Al2VS4 (C2/m)
functional: DFT-r2SCAN
second-order elastic constant C11: 129 GPa
second-order elastic constant C12: 55.1 GPa
second-order elastic constant C13: 44.8 GPa
second-order elastic constant C22: 164 GPa
second-order elastic constant C23: 39.2 GPa
second-order elastic constant C33: 193 GPa

Bi2TeO5 (P21/c)
functional: DFT-r2SCAN
second-order elastic constant C46: 9.1 GPa